r2SCAN+rVV10 shifted to the HSE06 gap predicts that triclinic C20H16MnN6O10 (P-1, no. 2) has a refractive index at 589 nm (at 14° from a) of 1.50, a refractive index at 589 nm (at 38° from c) of 1.90 and a refractive index at 589 nm (at 40° from b) of 1.97.
r2SCAN+rVV10 shifted to the HSE06 gap predicts that orthorhombic SbN2F5 (Immm, no. 71) has a refractive index at 589 nm (along a) of 1.38, a refractive index at 589 nm (along b) of 1.49 and a refractive index at 589 nm (along c) of 1.41.
r2SCAN shifted to the HSE06 gap gives monoclinic Sr2Zn3(PO4)2(TeO3)2 (P21/c, no. 14) a refractive index at 589 nm (nearly perpendicular to the ab plane) of 1.78, a refractive index at 589 nm (at 8° from a) of 1.86 and a refractive index at 589 nm (along b) of 1.88.
r2SCAN shifted to the HSE06 gap gives RuOsSb4 (P2/m) a refractive index at 589 nm (along b) of 4.20, a refractive index at 589 nm (along c) of 4.59 and a refractive index at 589 nm (along a) of 5.05.
r2SCAN+U shifted to the HSE06 gap gives orthorhombic Mg14MnCrO16 (Pmmm, no. 47) a refractive index at 589 nm (along a) of 1.86, a refractive index at 589 nm (along b) of 1.74 and a refractive index at 589 nm (along c) of 1.74.
r2SCAN+rVV10 shifted to the HSE06 gap gives Ba8As3PCl4 (R-3m) a refractive index at 589 nm (across c) of 2.69 and a refractive index at 589 nm (along c) of 2.72.
r2SCAN+rVV10 shifted to the HSE06 gap predicts that orthorhombic KAgUTe3 (Cmcm, no. 63) has a refractive index at 589 nm (along a) of 3.13, a refractive index at 589 nm (along b) of 2.80 and a refractive index at 589 nm (along c) of 3.24.
r2SCAN shifted to the HSE06 gap gives orthorhombic BaMg2O3 (Immm, no. 71) a refractive index at 589 nm (along a) of 1.87, a refractive index at 589 nm (along b) of 1.83 and a refractive index at 589 nm (along c) of 1.87.
r2SCAN+rVV10 shifted to the HSE06 gap predicts that orthorhombic Rb3Fe2S4 (Pnma, no. 62) has a refractive index at 589 nm (along a) of 2.12, a refractive index at 589 nm (along b) of 2.62 and a refractive index at 589 nm (along c) of 2.11.
r2SCAN shifted to the HSE06 gap predicts that Rb3Pa2UN6 (C2/m) has a refractive index at 589 nm (perpendicular to the ab plane) of 2.15, a refractive index at 589 nm (along a) of 2.49 and a refractive index at 589 nm (along b) of 2.49.
r2SCAN shifted to the HSE06 gap gives ScNbIr2Bi2 (Pmn21) a refractive index at 589 nm (along a) of 5.38, a refractive index at 589 nm (along b) of 5.57 and a refractive index at 589 nm (along c) of 5.60.
r2SCAN+rVV10 shifted to the HSE06 gap predicts that C20H14N2 (P-1) has a refractive index at 589 nm (at 40° from c) of 1.58, a refractive index at 589 nm (at 39° from a) of 1.88 and a refractive index at 589 nm (at 33° from b) of 2.38.
r2SCAN shifted to the HSE06 gap predicts that tetragonal Pb2ZnSi2O7 (P-421m, no. 113) has a refractive index at 589 nm (across c) of 1.95 and a refractive index at 589 nm (along c) of 1.98.
r2SCAN shifted to the HSE06 gap predicts that monoclinic K3PmDy2O6 (C2/m, no. 12) has a refractive index at 589 nm (perpendicular to the ab plane) of 1.79, a refractive index at 589 nm (along a) of 1.87 and a refractive index at 589 nm (along b) of 1.87.
r2SCAN shifted to the HSE06 gap predicts that TlNpWO6 (C2/m) has a refractive index at 589 nm (along b) of 2.25, a refractive index at 589 nm (at 25° from c) of 2.27 and a refractive index at 589 nm (at 60° from a) of 2.30.
r2SCAN+U shifted to the HSE06 gap predicts that orthorhombic K3VSi2O7 (Cmcm, no. 63) has a refractive index at 589 nm (along a) of 1.70, a refractive index at 589 nm (along b) of 1.66 and a refractive index at 589 nm (along c) of 1.67.